Calculated properties

r2SCAN+rVV10 run on Bi4 Mn1 S7 in C2/m, #12 finished: mean atoms-in-molecules (AIM) charge on Bi = 1.37 e, mean atoms-in-molecules (AIM) charge on Mn = 1.28 e, mean atoms-in-molecules (AIM) charge on S = -0.97 e
HSE run on 4H-SiC in P63mc, P on Si's site next to a vacancy of C finished: pairing energy (> 0 is attractive) for EF at the VBM = -0.94 eV, pairing energy (> 0 is attractive) for EF at midgap = 0.70 eV, pairing energy (> 0 is attractive) for EF at the CBM = 1.92 eV, pairing energy (> 0 is attractive) for neutral pair from neutral constituents = 2.01 eV
r²SCAN run on Nd3 Ni2 Sn7 in Cmmm, #65 finished: CIE L* = 80, a* value = 2, CIE b* = 0.00, C* (CIELAB color) = 2
HSE06 + spin-orbit coupling run on Bi3 In1 Se8 Sn2 in C2/m, #12 finished: hole effective mass along the heaviest direction = 0.87 m_e, density-of-states mass md* for holes = 0.90 m_e, effective density of states in the valence band at 300 K = 2.1e+19 cm⁻³
r²SCAN run on Gd2 O6 Ru1 in C2/c, #15 finished: band gap pressure coefficient = -3.6 meV/GPa, computed band gap volume deformation potential = 0.44 eV, computed rate of change of the minimum vertical gap with the natural logarithm of volume = 0.51 eV, logarithmic derivative of the magnetic moment with respect to volume = 0.04, bulk modulus under hydrostatic loading = 125 GPa
r²SCAN run on chalcopyrite GaAlN2 finished: Ga 4s orbital occupancy per atom = 0.7, barycentre of the filled part of the Ga 4s band referenced to the valence band edge Ev = -6.88 eV, Ga 4p orbital occupancy per atom = 0.9, barycentre of the filled part of the Ga 4p band referenced to the valence band edge Ev = -2.86 eV, Al 3p orbital occupancy per atom = 0.8, barycentre of the filled part of the Al 3p band referenced to the valence band edge Ev = -3.00 eV
GGA-PBEsol run on Au4 Cu1 in I4/mmm, #139 finished: lowest zone-center optical phonon frequency (negative if imaginary) = 54.32 cm-1, phonon-limited in-plane resistivity ρab at 300 K = 2.746 uOhm cm, ρc (phonon-limited, 300 K) = 3.144 uOhm cm, electron-phonon coupling parameter = 0.179, electron mean free path (EMFP) at 300 K = 31.54 nm
r2SCAN+rVV10 run on Ba1 Co1 P1 in P4/nmm, #129 finished: Drude plasma frequency = 2.72 eV, root mean square (RMS) electron velocity on the Fermi surface = 3.89 ×10⁵ m/s, figure of merit ρ0λ = 26.9 ×10⁻¹⁶ Ω m², minimum plasma energy ħω_p = 1.68 eV, ωp,max = 3.11 eV, ρ0λ along the best axis = 21.3 ×10⁻¹⁶ Ω m²
r2SCAN+U run on NiMn4O8 in C2/m finished: logarithmic derivative of the magnetic moment with respect to volume = 0.10, bulk modulus under hydrostatic loading = 72.0 GPa
r²SCAN run on Al5 Fe4 Ir1 in Pmmm, #47 finished: formation enthalpy = -0.36 eV atom⁻¹
SevenNet-l3i5 (machine-learned potential) run on Al1 In1 N3 Sc1 in P3m1, #156 finished: formation enthalpy = -0.94 eV atom⁻¹
HSE run on K2 La1 O4 Tl1 in P2/m, #10 finished: computed band gap = 2.33 eV
r²SCAN run on Ta3VB8 in P6/mmm finished: computed band gap = 0.00 eV
r2SCAN with HSE06 band edges run on N3 Sr2 V1 in C2/c, #15, vacant N site, on the 8f position with (x, y, z) = (0.22, 0.34, 0.37) (remark: further charges may be stable) finished: zero-phonon line energy E_ZPL for capture of an electron by the defect with charge +3 = 1.56 eV, lattice reorganization energy λ (e⁻ capture, initial q = +3) = 0.44 eV, ⟨ħω⟩ (e⁻ capture, initial q = +3) = 74 meV, lower bound on the electron–phonon coupling strength (Huang–Rhys S) for electron capture at defect charge +3 = 6.0, classical activation energy for non-radiative electron capture by a centre of charge +3 = 0.71 eV, PL peak position for radiative electron capture by the +3 charge state = 1.12 eV
G0W0+BSE run on β-quartz silicon dioxide, uniaxial [0001] strain of +2.4%, laterally clamped finished: ground-state direct-exciton binding energy = 1.156 eV, refractive index at 589 nm including excitonic effects = 1.522; vs experiment: unstrained SiO2 (high (β) quartz, P6222): refractive index 1.54 (at 589 nm, mean index, high-temperature form); unstrained SiO2 (α-quartz, P3121): exciton binding energy 0.6 eV (single crystal, approximate, absorption edge minus first exciton peak)
HSE run on amorphous O-Si-N (36.4 at.% Si and 18.2 at.% N, balance O), Te atom occupying a Si site (remark: this method failed its lab check in oxides; a learned potential made the glass; HSE06 spreads holes too much in silica) finished: standard deviation over sites of the 0/-1 transition level above the valence band edge = 0.49 eV
r²SCAN run on (11-20) In2 Mg1 O6 Ti1 surface in R3, #146, top layer 2 O, then O, from the bulk band edges finished: surface ionization potential (IP) = 7.34 eV
r²SCAN run on NASICON-type RbSn2(PO4)3 finished: P-site Vzz = -0.75 ×10²¹ V/m², electric field gradient asymmetry η at the phosphorus nucleus = 0.91
r2SCAN+rVV10 run on Au1 Ir1 Sr6 in C2/m, #12 finished: elastic stiffness C11 = 41.0 GPa, elastic stiffness C12 = 8.3 GPa, elastic stiffness C13 = 14.9 GPa, elastic stiffness C22 = 25.0 GPa, elastic stiffness C23 = 9.1 GPa, elastic stiffness C33 = 35.6 GPa
r²SCAN run on Ta2Ni in Fmmm finished: (ρλ)_max (worst transport axis) = 12.3 ×10⁻¹⁶ Ω m²
r2SCAN+rVV10 run on SiO2(001) (P41212) grown on BiVO4(010) (C2/c) finished: W_sep = 2.22 J m⁻², shortest interatomic distance across the interface = 1.68 Å, interface dipole = 1.32 eV
r²SCAN run on Ti4N in Cmmm finished: orbital-resolved DOS at EF for Ti 3d (eV⁻¹ per Ti atom) = 0.58, orbital-resolved DOS at EF for N 2p (eV⁻¹ per N atom) = 0.056
PET-OMAD-S (machine-learned potential) run on InTeS in P21/c (remark: doubtful: it relaxed to a cell whose proportions differ from the given one's by over 8%) finished: average volume per atom = 26.6 Å³/atom
HSE06 + spin-orbit coupling run on S2 Se3 Sr6 Te1 in C2/m, #12, hole-type charge carriers finished: max. power factor/τ (T = 300 K) = 4.1 ×10¹⁰ W/(m K² s), max. power factor/τ (T = 600 K) = 10 ×10¹⁰ W/(m K² s), max. power factor/τ (T = 900 K) = 16 ×10¹⁰ W/(m K² s)